DFT results

Task: estimate the r²SCAN result for Mg on Zn's site next to Na on Zn's site in wurtzite ZnO (P63mc) (remark: a level of Na_Zn may be missing).
Answer: binding energy (positive = bound) for Mg_Zn⁰ + Na_Zn⁻ ⇌ (Mg_Zn-Na_Zn)⁻ -0.01 eV

Q: What does r²SCAN give for Ga2AlN3 (Imm2) (at 300 K)?
A: The grain-interior phonon thermal conductivity parallel to a at 100 nm grain size is 50 W/(m K), the phonon thermal conductivity in the b direction inside one 100 nm grain is 27 W/(m K) and the c-axis κph within one 100 nm crystallite is 30 W/(m K).

Task: estimate the r2SCAN+U+rVV10 shifted to the HSE06 gap result for Co₂KCs₃Cl₈ (P-3m1).
Answer: static index of refraction (electronic only) 1.62, optical dielectric constant 2.63, RI at 589 nm 1.64, birefringence Δn at long wavelengths 0.034, optical birefringence at 589 nm 0.038 and Abbe number (νd) 44

Q: What does r2SCAN+rVV10 give for K₂GeTe₄ (P2₁/c)?
A: The electron DOS mass mde is 1.3 m_0, the conduction-band effective DOS at 300 K is 3.7e+19 per cm³, the ΔE to next CB is 0.05 eV, the valence-band hole effective mass is 1.9 m_0, the valence-band density-of-states effective mass is 3.5 m_0 and the effective density of states in the valence band at 300 K is 1.6e+20 per cm³.

Task: estimate the r2SCAN+U+rVV10 result for MgMoF6 (C2/m).
Answer: net spin moment 0.00 μ_B/atom

Q: What does r²SCAN give for Sn₂Hf₅B₈ (P-3m1)?
A: The mass density is 10.83 g/cm³, the cohesive energy of the solid is 6.72 eV per atom and the electronic density of states at the Fermi level N(EF) is 0.14 per eV per atom.

Task: estimate the HSE result for Ge substituting for As in BaZrAs2O8 (P-3) (1 in 6).
Answer: calculated largest gap near EF 4.637 eV, calculated energy gap between occupied and unoccupied states 1.409 eV, total magnetic moment per cell 1 μB and highest spin moment of any atom 0.686 μB

Task: estimate the r2SCAN+SOC result for holes in MgPdPt2O6 (Cmmm) (remark: The undoped crystal's own electrons and holes change the coefficient by 10 μV/K or more up to 10¹⁹ per cm³ at 900 K, and the second set's often at heavier doping and lower temperature too. Those values hang on the gap, and on giving electrons and holes the same relaxation time. r2SCAN usually makes a gap too narrow. HSE06 gives these bands a gap of 2.18 eV).
Answer: thermoelectric power at 600 K and a carrier density of 1e+18 cm⁻³ 728 μV K⁻¹, thermoelectric power at 600 K and a carrier density of 1e+19 cm⁻³ 530 μV K⁻¹, thermoelectric power at 600 K and a carrier density of 1e+20 cm⁻³ 332 μV K⁻¹ and thermoelectric power at 600 K and a carrier density of 1e+21 cm⁻³ 131 μV K⁻¹

Q: What does r2SCAN shifted to the HSE06 gap give for MgTi2O5 (Cmc21)?
A: The static index of refraction (electronic only) is 2.11, the optical dielectric constant is 4.46, the RI at 589 nm is 2.18, the birefringence Δn at long wavelengths is 0.065, the optical birefringence at 589 nm is 0.068 and the Abbe number (νd) is 23.
Experiment gives MgTi2O5 (Cmcm) a refractive index of 2.11 (at 589 nm, least principal value).

Task: estimate the GGA-PBEsol result for SnCo₂La₂ (R-3m).
Answer: V/N 27.6 Å^3/atom

Task: estimate the r2SCAN+SOC result for PdMgCa (Pnma) (remark: doubtful: it includes the strain energy of another functional's geometry).
Answer: ΔEf -0.60 eV per atom

Task: estimate the r²SCAN result for ZnPdY₂ (Fm-3m).
Answer: V/N 22.0 Å^3/atom